DFT results

InRh₄Sn₆(001) slab (I4̄2m, #121), film 4.8 angstroms in thickness by r²SCAN+SOC → surface energy 1.1 J/m²
C₃Nd₂O₉ (I2₁3, #199) by DFT (r2SCAN) (remark: 4f levels left out) → calculated least direct gap 6.26 eV